With DFT (PBE), we obtain for Ti₁₃Sb₃ (Fm3̄) a magnetic moment of 0.00 μB/formula unit.

With r2SCAN meta-GGA, we obtain for MnSe (I4̄m2) a magnetic moment of 0.00 μB/formula unit.

Calculations on TaSn₂AlO₆ (R3m) with HSE06 hybrid DFT yield a magnetic moment of 0.00 μB per formula unit.

With r2SCAN meta-GGA, we obtain for Al₁₂Fe₇ (P1̄) a magnetic moment of 0.00 μB per formula unit.

Calculations on PtCuSi (Pnma) with r2SCAN meta-GGA yield a total spin moment of 0.00 μB per formula unit.

Calculations on alpha-NiS (P6₃/mmc) with r2SCAN meta-GGA yield a net moment per formula unit of 0.00 μB.

With DFT (PBE), we obtain for vacancy-ordered double perovskite Cs₂TeCl₆ a total magnetic moment per formula unit of 0.00 μB.

With r²SCAN+D3(BJ), we obtain for Sn₂VS₆ (C2/m) (remark: another spin order may be lower) a magnetic moment per formula unit of 1.00 μB.

With DFT (PBE), we obtain for MnCo₂O₅ (C2/c) a net moment of 0.00 μB/formula unit.

With PBEsol+D3(BJ), we obtain for β-Cu2P2O7 (C2/m) (remark: other calculations of this phase find no net moment) a net moment per formula unit of 1.72 μB.

Calculations on W4VN5 (I4/m) with r2SCAN meta-GGA (remark: another spin order may be lower) yield a net magnetic moment of 2.39 μB per formula unit.

With r2SCAN meta-GGA, we obtain for MoBa₃S₆ (Cm) a magnetic moment per formula unit of 0.00 μB.

With r2SCAN meta-GGA, we obtain for ScLaS₂ (R3̄m) a magnetic moment of 0.00 μB per formula unit.

With mTASK, we obtain for Cr₂MnO₈ (P3̄) a total magnetic moment of 3.00 μB/formula unit.

With r2SCAN meta-GGA, we obtain for beta-Cu₃Ti a total spin moment of 0.00 μB per formula unit.

With r2SCAN meta-GGA, we obtain for Lu₂Ba₃O₆ (I4/mmm) a net magnetic moment of 0.00 μB/formula unit.

With HSE06 hybrid DFT, we obtain for monoclinic NbO₅P a magnetic moment of 0.00 μB per formula unit.

Calculations on HgCuSbSe₃ (Cmc2₁) with r2SCAN meta-GGA yield a net magnetic moment of 0.00 μB/formula unit.

Calculations on GaTl₃Ni₄Mn₄Nb₄ (P4̄3m) with TM (remark: not the ground state) yield a total magnetic moment of 8.07 μB per formula unit.

Calculations on HfMnGe (P-62m) with TPSS yield a total spin moment of 2.58 μB/formula unit.

With PBE+U, we obtain for MnCs₂F₅ (Cmc2₁) (remark: the magnetic order is undecided) a total magnetic moment per formula unit of 4.0 μB.

Calculations on Li24NiNb7O28 (P1) with r2SCAN meta-GGA yield a net magnetic moment of 0.00 μB per formula unit.

With r2SCAN meta-GGA, we obtain for Fe2IrH6 (R-3m) (remark: the magnetic order is undecided) a magnetic moment of 7.00 μB/formula unit.

With HSE06 hybrid DFT, we obtain for CaIn2P2 (P63/mmc) a total spin moment per formula unit of 0.00 μB.

Calculations on Mo₂AlTlO₈ (P3̄) with r2SCAN meta-GGA yield a magnetic moment of 0.00 μB/formula unit.

With r2SCAN meta-GGA, we obtain for La3In3Al (C2/m) a magnetic moment of 1.3 μB/formula unit.

Calculations on AlAu (C2/m) with r2SCAN meta-GGA yield a magnetic moment of 0.00 μB/formula unit.

With r²SCAN0, we obtain for hexagonal Nd₂O₃ (remark: 4f moments left out) a total spin moment of 0.00 μB per formula unit.

With r²SCAN+U, we obtain for Ta₆Mn₃O₁₁ (P3̄m1) a magnetic moment of 0.00 μB per formula unit.

With r2SCAN meta-GGA, we obtain for VSr₂O₄F (I4₁/amd) a total magnetic moment per formula unit of 0.00 μB.

Calculations on InAs₃O₉ (P6₃/m) with r2SCAN meta-GGA yield a net magnetic moment of 0.00 μB/formula unit.

With r2SCAN meta-GGA, we obtain for Zn₆Ho₂Si₃ (P6̄2m) (remark: 4f moments left out) a magnetic moment per formula unit of 0.00 μB.